First-principles data

| Compound | Space group | Method | Result |
|---|---|---|---|
| LiCuTi4S8 | F-43m, #216 | PET-OMAD-S (machine-learned potential) | volume of the unit cell (56 atoms) 978.8 Å³ |
| NaSmSe2 | R-3m | PET-OMat-S (machine-learned potential) | volume of the unit cell (hexagonal axes, 12 atoms) 326.0 Å³; volume per atom 27.17 Å³ |
| Co2CS | Pmn21, #31 | SevenNet-l3i5 (machine-learned potential) | volume of the unit cell 88.44 Å³; number of formula units Z 2; volume per atom 11.06 Å³ |
| MgS | P42/mnm | DFT-PBEsol | volume of the unit cell (Z = 4) 188.0 Å³; volume per atom 23.51 Å³ |
| BP | Fmm2 | GFN1-xTB (tight binding) | volume of the unit cell 128.4 Å³; number of atoms in the cell 8 |
| zirconium titanate | P-4m2, #115 | DFT-PBEsol | volume of the unit cell 62.21 Å³; number of atoms in the cell 6 |
| CdScAu2Si2 | P-6m2, #187 | DFT-r2SCAN | volume of the unit cell 108.4 Å³; number of atoms in the cell 6 |
| B2 TmZn | - | r2SCAN+rVV10 | volume of the unit cell (Z = 1) 41.82 Å³; volume per atom 20.91 Å³ |